{"compound": "LaNiGe", "space_group": "P4/nmm", "method": "hybrid DFT (HSE06)", "conventional cell volume [Å³]": 125.8, "number of atoms in the cell": 6}